{"formula": "Sr2Zn3Ga2", "sg": "C2/m", "xc": "r2SCAN", "number of electrons in occupied 3d states per Zn atom": 10, "zinc 3d band centre (filled states only, Fermi level at zero) [eV]": -7.51, "number of electrons in occupied 4s states per Ga atom": 1.6, "gallium 4s band centre (filled states only, Fermi level at zero) [eV]": -5.97, "number of electrons in occupied 4p states per Ga atom": 3.2, "gallium 4p band centre (filled states only, Fermi level at zero) [eV]": -2.07}
{"formula": "GeIrSe", "sg": "P21", "xc": "r2SCAN", "largest phonon frequency in the Brillouin zone [cm-1]": 318, "maximum ω_LO(Γ) [cm-1]": 318, "average phonon frequency [cm-1]": 186, "Debye characteristic temperature from the first moment of the phonon spectrum [K]": 357, "largest frequency gap in the phonon band structure [cm-1]": 17, "phonon zero-point energy E_ZP [meV/atom]": 34.6}